First-principles data

| crystal | symmetry | theory | direct absorption at 589 nm [per μm] | efficiency of an ideal solar cell 0.5 μm thick by direct absorption [%] |
|---|---|---|---|---|
| Rb2LaNpO6 | Fm-3m | r2SCAN shifted to the HSE06 gap with spin–orbit coupling | 0.00 | 3.0 |
| cubic Bi1 Ca3 I3 | #221 | r2SCAN shifted to the HSE06 gap with spin–orbit coupling | 6.7 | 30.8 |
| cubic Fe1 Sb1 Tc1 Ti1 | #216 | r2SCAN shifted to the HSE06 gap | 7.3 | 18.7 |
| cubic Cl15 Co1 Hf6 | #229 | r2SCAN shifted to the HSE06 gap | 2.1 | 20.0 |